MACE-MPA-0 (machine-learned potential) gives FeGa6Ge2 (space group P-62m) a unit cell volume (9 atoms) of 153.8 Å³.
DFT (r2SCAN) gives NaFeAlH6 (space group P312) a unit cell volume (9 atoms) of 79.92 Å³.
DFT (r2SCAN) predicts that MgPd72Si23 (space group P1) has a unit cell volume of 1395 Å³ and a number of atoms in the cell of 96.
DFT (r2SCAN) gives La2Pd4SnZn3 (space group P-4m2, tetragonal) a unit cell volume of 202.4 Å³, a number of formula units Z of 1 and a volume per atom of 20.24 Å³.
DFT (r2SCAN) gives IrRh4 (space group R-3m, rhombohedral) a unit cell volume (hexagonal axes, Z = 3) of 207.3 Å³.
DFT (r2SCAN) predicts that Ba2HfNb2O10Rb2 (space group Cmcm, orthorhombic) has a unit cell volume of 1045 Å³ and a number of atoms in the cell of 68.
MACE-MPA-0 (machine-learned potential) gives AlB2GaO7Sr (space group R3, rhombohedral) a unit cell volume (hexagonal axes, 36 atoms) of 529.6 Å³.
DFT (LDA) predicts that SiS2 (space group Pa-3) has a unit cell volume of 181.4 Å³ and a number of formula units Z of 4.
PBEsol0 predicts that RbKH2I4 (space group I422) has a unit cell volume of 562.0 Å³, a number of formula units Z of 2 and a volume per atom of 35.13 Å³.
SCAN gives CdO6Pb2Se (space group Fm-3m, cubic) a unit cell volume (Z = 4) of 520.8 Å³.
PBE+U predicts that Ag2NbNi3O8 (space group R-3m, rhombohedral) has a unit cell volume (hexagonal axes) of 512.8 Å³ and a number of formula units Z of 3.
r2SCANh gives anti-K2NiF4-type OSb2Sr4 a unit cell volume of 427.7 Å³ and a number of atoms in the cell of 14.
DFT (r2SCAN) gives BaEr2O10Si3 (space group P21/m, monoclinic) a unit cell volume (Z = 2) of 426.9 Å³.
SevenNet-0 (machine-learned potential) gives C2GaScZn (space group P-4m2, tetragonal) a unit cell volume of 68.10 Å³ and a number of formula units Z of 1.
r2SCAN+rVV10 predicts that Cs3Ag3Bi2 (space group P-3m1) has a unit cell volume of 321.5 Å³, a number of formula units Z of 1 and a volume per atom of 40.19 Å³.
DFT (r2SCAN) gives tin dioxide (space group P42/nmc, tetragonal) a unit cell volume (Z = 2) of 68.39 Å³.
DFT (r2SCAN) predicts that Al2FeTi (space group F-43m, cubic) has a unit cell volume of 212.7 Å³ and a number of atoms in the cell of 16.
revPBE+D3 gives MgS (space group F-43m) a unit cell volume (Z = 4) of 175.7 Å³.
DFT-PBEsol predicts that AgCa6Ga5 (space group Cmmm, orthorhombic) has a unit cell volume of 567.9 Å³, a number of atoms in the cell of 24 and a volume per atom of 23.66 Å³.
DFT-PBE gives Ga4GePb4S12 (space group P-421c, tetragonal) a unit cell volume (42 atoms) of 1055 Å³.
DFT (r2SCAN) gives Al2BiLaO6 (space group R3, rhombohedral) a unit cell volume (hexagonal axes) of 328.5 Å³ and a number of atoms in the cell of 30.
vdW-DF3-opt2 gives HfMoSn2S8 (space group C2/m) a unit cell volume of 540.3 Å³ and a number of formula units Z of 2.
DFT (r2SCAN) predicts that lead diselenide (space group I4/mcm, tetragonal) has a unit cell volume of 327.3 Å³, a number of atoms in the cell of 12 and a volume per atom of 27.28 Å³.
DFT (r2SCAN) gives Ga5NpRu6 (space group Cmmm, orthorhombic) a unit cell volume (Z = 2) of 343.9 Å³.
hybrid DFT (HSE06) predicts that O5Ti4 (space group I4/m, tetragonal) has a unit cell volume (18 atoms) of 177.9 Å³ and a volume per atom of 9.885 Å³.
DFT (r2SCAN) predicts that In4AlNSb4 (space group R3m) has a unit cell volume (hexagonal axes, 30 atoms) of 905.3 Å³.
r2SCAN+SOC predicts that RuTa2 (space group I4/mmm, tetragonal) has a unit cell volume (6 atoms) of 98.71 Å³ and a volume per atom of 16.45 Å³.
CHGNet 0.3.0 (machine-learned potential) predicts that CeOS (space group F-43m, cubic) has a unit cell volume (Z = 4) of 228.3 Å³.
DFT-PBEsol gives Zr5N4 (space group I4/m) a unit cell volume (Z = 2) of 237.1 Å³ and a volume per atom of 13.17 Å³.
DFT (r2SCAN) gives MgPd2Cu (space group P4/mmm) a unit cell volume of 56.76 Å³, a number of atoms in the cell of 4 and a volume per atom of 14.19 Å³.
DFT (r2SCAN) gives Cu3In3Ni2Pd4 (space group P3m1, trigonal) a unit cell volume of 176.4 Å³ and a number of atoms in the cell of 12.
r2SCAN+rVV10 predicts that AsIn7N2P4 (space group R3m, rhombohedral) has a unit cell volume (hexagonal axes) of 957.2 Å³, a number of formula units Z of 3 and a volume per atom of 22.79 Å³.